According to PBEsol+DMFT, RuPtP (F-43m) has an electronic heat capacity coefficient γ of 2.568 mJ/(mol K²). According to PBEsol+DMFT, La2Mo2C3 (C2/m) (-1.5% biaxial strain in the (100) plane) has an electronic heat capacity coefficient γ of 5.348 mJ/(mol K²). At the PBEsol+DMFT level, NbIr (P4/mmm) (-0.5% uniaxial strain along [100]) shows an electronic heat capacity coefficient γ of 4.048 mJ/(mol K²). At the PBEsol+DMFT level, V3PtN (C2/m) shows an electronic heat capacity coefficient γ of 14.650 mJ/(mol K²). According to PBEsol+DMFT, AgCo7 (P4/mmm) has an electronic heat capacity coefficient γ of 142.16 mJ/(mol K²). At the PBEsol+DMFT level, LaCo2B2 (I4/mmm) (at 3 GPa) shows an electronic heat capacity coefficient γ of 5.720 mJ/(mol K²). At the PBEsol+DMFT level, RuB (P63/mmc) shows an electronic heat capacity coefficient γ of 1.340 mJ/(mol K²). At the PBEsol+DMFT level, MoNAs (Cmc21) shows an electronic heat capacity coefficient γ of 1.920 mJ/(mol K²). According to PBEsol+DMFT, TaWCoAl6 (P2) has an electronic heat capacity coefficient γ of 9.693 mJ/(mol K²). At the PBEsol+DMFT level, CoFe (P-3m1) (remark: not the ground state) shows an electronic heat capacity coefficient γ of 29.50 mJ/(mol K²). According to PBEsol+DMFT, the (100) surface of SrRh2Sn2 (I4/mmm) (4.4 Å film) has an electronic heat capacity coefficient γ of 10.820 mJ/(mol K²). At the PBEsol+DMFT level, NbSn2 (I4/mmm) shows an electronic heat capacity coefficient γ of 3.024 mJ/(mol K²). According to PBEsol+DMFT, ZrNbSe2Te2 (P3m1) has an electronic heat capacity coefficient γ of 11.856 mJ/(mol K²). According to PBEsol+DMFT, Sn3VSe3Te5 (P3m1) (using the Mo3VSe3Te5 cell parameters) has an electronic heat capacity coefficient γ of 26.29 mJ/(mol K²). At the PBEsol+DMFT level, MgYRh4 (F-43m) shows an electronic heat capacity coefficient γ of 11.118 mJ/(mol K²). At the PBEsol+DMFT level, Ru2Co3Ni(11-20) surface (P3m1) (3.9 Å thick) shows an electronic heat capacity coefficient γ of 184.08 mJ/(mol K²). At the PBEsol+DMFT level, LuFeZn4 (F-43m) shows an electronic heat capacity coefficient γ of 46.338 mJ/(mol K²). According to PBEsol+DMFT, Ti2WIn (P4/mmm) (+2% [110] uniaxial strain) has an electronic heat capacity coefficient γ of 6.856 mJ/(mol K²). According to PBEsol+DMFT, IrMoO5 (Amm2) (6 GPa) has an electronic heat capacity coefficient γ of 4.333 mJ/(mol K²). According to PBEsol+DMFT, RuNi3Pt2 (P3m1) has an electronic heat capacity coefficient γ of 42.918 mJ/(mol K²). At the PBEsol+DMFT level, CaRhSb2 (R3m) shows an electronic heat capacity coefficient γ of 3.796 mJ/(mol K²). According to PBEsol+DMFT, a slab model of the (11-20) surface of BaPdAs (thickness of about 9 Å, with substitution of the outermost Pd by Ni) has an electronic heat capacity coefficient γ of 12.234 mJ/(mol K²). In experiments on unstrained CoSi2 (Fm-3m), the Sommerfeld coefficient is 3.69 mJ/(mol K²) (low-temperature specific heat). According to PBEsol+DMFT, CaF2-type CoSi2 (under +2.25% shear between [110] and [001]) has an electronic heat capacity coefficient γ of 2.577 mJ/(mol K²). According to PBEsol+DMFT, TaV5Ni2 (P-4m2) has an electronic heat capacity coefficient γ of 35.392 mJ/(mol K²). According to PBEsol+DMFT, a slab model of the (100) surface of Ti2Pd2Ag (roughly 15 angstroms thick, using the ordered phase's crystallographic axes, outermost palladium atoms replaced by gold) has an electronic heat capacity coefficient γ of 19.975 mJ/(mol K²). At the PBEsol+DMFT level, MnCo3Ni4Al8 (I4/mmm) shows an electronic heat capacity coefficient γ of 26.40 mJ/(mol K²). According to PBEsol+DMFT, NbSnPtS6 (P3m1) has an electronic heat capacity coefficient γ of 7.506 mJ/(mol K²). At the PBEsol+DMFT level, cubic BaNbO3 ((111) plane strained biaxially by +1%) shows an electronic heat capacity coefficient γ of 4.620 mJ/(mol K²). At the PBEsol+DMFT level, IrCu2Ni (I4/mmm) ((100) plane strained biaxially by -0.8%) shows an electronic heat capacity coefficient γ of 23.072 mJ/(mol K²). At the PBEsol+DMFT level, OsRuAl4 (Pmc21) shows an electronic heat capacity coefficient γ of 7.512 mJ/(mol K²). Experiment gives Ni3Al (Pm-3m) a Sommerfeld coefficient of 26 mJ/(mol K²) (Cu3Au type). At the PBEsol+DMFT level, γ′-Ni3Al shows an electronic heat capacity coefficient γ of 20.704 mJ/(mol K²). At the PBEsol+DMFT level, CaRuSn (P4/nmm) shows an electronic heat capacity coefficient γ of 2.406 mJ/(mol K²).